* monoclinic SbOBr₂I [C2/m, monoclinic]: LDA average DOS within approximately ±0.2 eV of the Fermi level 0.387 states/eV per atom
* tetragonal SrMg₄(110) surface [I4/m, tetragonal], d_slab = 10.2 Å: PBEsol average DOS within approximately ±0.2 eV of the Fermi level 0.770 states/eV per atom
* tetragonal Zr₂N [P4₂/mnm, tetragonal], same cell size and shape as Ti₂N: LDA average DOS within approximately ±0.2 eV of the Fermi level 0.499 states/eV per atom
* tetragonal CaPt₂B₂C [I4/mmm, tetragonal]: HSE06 average DOS within approximately ±0.2 eV of the Fermi level 0.116 states/eV per atom